## Pb2Si3C4Ge [P3m1]
rev-vdW-DF2 results
unit-cell volume (10 atoms): 151.3 Å³

## iron cobalt beryllium silicide Fe4CoBe2Si [I4/mcm]
r2SCAN meta-GGA results
unit-cell volume: 334.7 Å³
number of formula units Z: 4